{"formula": "tetragonal Cu4TiSe4", "sg": "No. 121", "xc": "r2SCAN meta-GGA", "powder SHG coefficient [pm/V]": 96.5, "max. d_SHG (all polarizations parallel) [pm/V]": 132, "Miller's ratio [pm/V]": 0.142}
{"formula": "rhombohedral CdIn4P4S", "sg": "No. 160", "xc": "r2SCAN meta-GGA", "powder SHG coefficient [pm/V]": 56.3, "max. d_SHG (all polarizations parallel) [pm/V]": 78.3, "Miller's ratio [pm/V]": 0.120}
{"formula": "chalcopyrite AgGaSe2", "sg": "I-42d", "xc": "r2SCAN meta-GGA", "powder SHG coefficient [pm/V]": 37.0, "max. d_SHG (all polarizations parallel) [pm/V]": 50.5, "Miller's ratio [pm/V]": 0.120}
{"formula": "tetragonal Ag2GaBO4", "sg": "No. 82", "xc": "r2SCAN meta-GGA", "powder SHG coefficient [pm/V]": 11.0, "max. d_SHG (all polarizations parallel) [pm/V]": 15.0, "Miller's ratio [pm/V]": 0.254}
{"formula": "orthorhombic Sr(OH)2·H2O", "sg": "No. 26", "xc": "r2SCAN meta-GGA", "powder SHG coefficient [pm/V]": 0.35, "max. d_SHG (all polarizations parallel) [pm/V]": 0.50, "Miller's ratio [pm/V]": 0.083}
{"formula": "Zn4Te3Se", "sg": "P-43m", "xc": "r2SCAN meta-GGA", "powder SHG coefficient [pm/V]": 36.9, "max. d_SHG (all polarizations parallel) [pm/V]": 50.5, "refractive index": 2.744, "Miller's ratio [pm/V]": 0.133}
{"formula": "Sr6Nb2O11", "sg": "P1", "xc": "r2SCAN meta-GGA", "powder SHG coefficient [pm/V]": 0.60, "max. d_SHG (all polarizations parallel) [pm/V]": 0.95, "Miller's ratio [pm/V]": 0.029}
{"formula": "cubic HfAuAl", "sg": "No. 216", "xc": "r2SCAN meta-GGA", "powder SHG coefficient [pm/V]": 174, "max. d_SHG (all polarizations parallel) [pm/V]": 238, "refractive index": 4.204, "Miller's ratio [pm/V]": 0.038}
{"formula": "orthorhombic barium nitridoborate (Ba3B2N4)", "sg": "No. 19", "xc": "r2SCAN meta-GGA", "powder SHG coefficient [pm/V]": 0.03, "max. d_SHG (all polarizations parallel) [pm/V]": 0.04, "Miller's ratio [pm/V]": 0.001}
{"formula": "orthorhombic Ca2ZnWN4", "sg": "No. 31", "xc": "r2SCAN meta-GGA", "powder SHG coefficient [pm/V]": 3.56, "max. d_SHG (all polarizations parallel) [pm/V]": 6.39, "Miller's ratio [pm/V]": 0.047}
{"formula": "rhombohedral MgZn2WO6", "sg": "No. 146", "xc": "r2SCAN meta-GGA", "powder SHG coefficient [pm/V]": 2.38, "max. d_SHG (all polarizations parallel) [pm/V]": 3.63, "Miller's ratio [pm/V]": 0.050}
{"formula": "Y4MgS7", "sg": "Cm", "xc": "r2SCAN meta-GGA", "powder SHG coefficient [pm/V]": 2.91, "max. d_SHG (all polarizations parallel) [pm/V]": 4.02, "Miller's ratio [pm/V]": 0.020}
{"formula": "monoclinic IrSiS", "sg": "No. 4", "xc": "r2SCAN meta-GGA", "powder SHG coefficient [pm/V]": 57.1, "max. d_SHG (all polarizations parallel) [pm/V]": 127, "Miller's ratio [pm/V]": 0.026}
{"formula": "monoclinic Hf2(AsO4)2(SO4)", "sg": "No. 9", "xc": "r2SCAN meta-GGA", "powder SHG coefficient [pm/V]": 0.19, "max. d_SHG (all polarizations parallel) [pm/V]": 0.40, "Miller's ratio [pm/V]": 0.034}